Calculated properties

Calculations on Sc5Ni4Pt (P4/mmm) with r2SCAN yield a ρλ along the worst axis of 9.17 ×10⁻¹⁶ Ω m².
With r2SCAN, we obtain for AlAu4Ba2Ga3 (P-4m2) a ρλ along the worst axis of 32.5 ×10⁻¹⁶ Ω m².
With r2SCAN, we obtain for Co5Ga4Nb (P4/mmm) a ρλ along the worst axis of 36.2 ×10⁻¹⁶ Ω m².
Calculations on Rh4RuV3 (Amm2) with r2SCAN yield a ρλ along the worst axis of 16.9 ×10⁻¹⁶ Ω m².
Calculations on LuSi (Cmcm) with r2SCAN yield a ρλ along the worst axis of 45.9 ×10⁻¹⁶ Ω m².
With r2SCAN, we obtain for Er2Ni2Pb (Cmmm) a ρλ along the worst axis of 29.8 ×10⁻¹⁶ Ω m².
With r2SCAN+rVV10, we obtain for Ba3Ag4Bi4 (Immm) a ρλ along the worst axis of 430 ×10⁻¹⁶ Ω m².
With r2SCAN, we obtain for AlAu4CaSc2 (R-3m) a ρλ along the worst axis of 22.8 ×10⁻¹⁶ Ω m².
Calculations on Mg2In6Bi (C2/m) with r2SCAN yield a ρλ along the worst axis of 15.2 ×10⁻¹⁶ Ω m².
With r2SCAN, we obtain for CuGe4Y2 (Amm2) a ρλ along the worst axis of 52.3 ×10⁻¹⁶ Ω m².
With r2SCAN, we obtain for TiPdIn2 (P4/mmm) a ρλ along the worst axis of 17.8 ×10⁻¹⁶ Ω m².
With r2SCAN, we obtain for Ba3Mg3Sn8 (Immm) a ρλ along the worst axis of 60.6 ×10⁻¹⁶ Ω m².
Calculations on As2La6Pt (P-62m) with r2SCAN+rVV10 yield a ρλ along the worst axis of 38.6 ×10⁻¹⁶ Ω m² and a spin polarisation of the current of 9 %.
Calculations on AgGaLa2 (P4/mmm) with r2SCAN yield a ρλ along the worst axis of 24.5 ×10⁻¹⁶ Ω m² and a spin polarisation of the current of -21 %.
With r2SCAN, we obtain for BiPd3Sn4Sr2 (P-4m2) a ρλ along the worst axis of 46.8 ×10⁻¹⁶ Ω m².
With r2SCAN+rVV10, we obtain for Am2CuFrS4 (Cmcm) a ρλ along the worst axis of 96.7 ×10⁻¹⁶ Ω m² and a spin polarisation of the current of 100 %.
Calculations on Ag2Ga2Sc (R-3m) with r2SCAN yield a ρλ along the worst axis of 21.5 ×10⁻¹⁶ Ω m².
With r2SCAN, we obtain for TiNi6Al (P4/mmm) a ρλ along the worst axis of 21.3 ×10⁻¹⁶ Ω m² and a spin polarisation of the current of -4 %.
With r2SCAN, we obtain for Al3CuGe2Sc3 (P-62m) a ρλ along the worst axis of 26.3 ×10⁻¹⁶ Ω m².
Calculations on Ca3Ga8Ni3 (Immm) with r2SCAN yield a ρλ along the worst axis of 29.6 ×10⁻¹⁶ Ω m².
Calculations on CaCo4Ga2La2 (C2/m) with r2SCAN yield a ρλ along the worst axis of 48.1 ×10⁻¹⁶ Ω m² and a spin polarisation of the current of 74 %.
With r2SCAN, we obtain for CuPtZr4 (Cmmm) a ρλ along the worst axis of 17.3 ×10⁻¹⁶ Ω m².
Calculations on AgInLa4 (P4/mmm) with r2SCAN yield a ρλ along the worst axis of 107 ×10⁻¹⁶ Ω m².
With r2SCAN, we obtain for AgMg2Zn3 (R-3m) a ρλ along the worst axis of 13.7 ×10⁻¹⁶ Ω m².